DFT results

formula & symmetry & method & result \\
\hline
MnSiN2 & Pna21 & DFT-r2SCAN & square root of the per-axis mean-square displacement (MSD) of Mn at 298 K 0.073 Å; square root of the per-axis mean-square displacement (MSD) of Si at 298 K 0.055 Å; square root of the per-axis mean-square displacement (MSD) of N at 298 K 0.065 Å \\
ZnV$_{2}$O$_{4}$ & I4$_{1}$/a & r2SCAN+U & square root of the per-axis mean-square displacement (MSD) of Zn at 298 K 0.072 Å; square root of the per-axis mean-square displacement (MSD) of V at 298 K 0.062 Å; square root of the per-axis mean-square displacement (MSD) of O at 298 K 0.070 Å \\